Formula  Space group  Functional  Result
YbMgGa4  P-6m2  PBEsol + spin-orbit coupling  unscreened plasma energy ħω_pl 3.1 eV; v_F,rms 0.44 ×10⁶ m/s; DOS at E_F summed over both spin channels 0.34 per eV per atom; electron–phonon coupling constant λ 0.17; electron–phonon transport coupling constant λ_tr 0.18; median phonon energy weighted by α_tr²F(ω)/ω 13 meV
tetragonal ordered Hf0.5Ti0.5N  P4/mmm, No. 123  DFT-r2SCAN  unscreened plasma energy ħω_pl 7.9 eV; v_F,rms 0.79 ×10⁶ m/s; Allen–Dynes logarithmically averaged phonon energy 23 meV; root-mean-square phonon energy ħω_2 weighted by electron–phonon coupling 33 meV; electron-phonon coupling constant λ times mean square phonon energy 1100 meV²; energy below which phonons contribute 50% of the EPC constant λ 20 meV